First-principles data

## triclinic Li$_{11}$CuMo$_6$O$_{24}$ (space group P1)
HSE06 results
total magnetic moment: 0.00 μB/formula unit

## Lu2S3 (space group R-3c)
PBE0 results
total spin moment per formula unit: 0.00 μB

## hexagonal ZnWN$_2$ (space group P6$_3$/mmc)
r²SCAN results
net moment per formula unit: 0.00 μB

## tetragonal ZrCoZn$_5$ (space group P4/mmm)
r²SCAN results
total magnetic moment per formula unit: 0.00 Bohr magnetons

## rhombohedral LaHfNbO$_5$ (space group R$\bar{3}$m)
r²SCAN results
total magnetic moment: 0.00 μB/formula unit

## orthorhombic MnFe$_4$Pt$_3$Pd$_4$ (space group Pmmm)
rMS-RPBEl results
remark: not the ground state
total magnetic moment: 19.32 μB per formula unit

## magnetite (triiron tetraoxide) (space group Fd$\bar{3}$m)
PBE results
total spin moment: 4.00 μB per formula unit

## CsErO2 (space group R-3m)
OFR2 results
remark: another spin order may be lower
net magnetic moment: 3.0 μB/formula unit

## Cs3MoO3F3 (space group R3)
r²SCAN results
total magnetic moment per formula unit: 0.00 Bohr magnetons

## hexagonal CoBC (space group P$\bar{6}$m2)
LDA results
remark: another spin order may be lower
total magnetic moment: 1.47 μB/formula unit

## monoclinic Ga$_4$SnS$_7$ (space group Pc)
r²SCAN results
magnetic moment: 0.00 μB/formula unit

## monoclinic Ni$_7$PtGa$_{16}$S$_{32}$ (space group Cm)
r2SCAN+rVV10 results
remark: the magnetic order is undecided
magnetic moment: 12.00 μB/formula unit

## Ir2Sn3 (space group P63/mmc)
r²SCAN results
total spin moment: 0.00 μB/formula unit

## rhombohedral Ag$_3$Cu$_3$Ta$_2$Te$_8$ (space group R3m)
r²SCAN results
net magnetic moment: 0.00 μB per formula unit

## monoclinic KCu$_2$H$_3$Se$_2$O$_{10}$ (space group C2/m)
r2SCAN+U results
net magnetic moment: 2.00 μB per formula unit

## MgCrRu2 (space group Fm-3m)
r²SCAN results
remark: the magnetic order is undecided
total magnetic moment: 0.05 μB/formula unit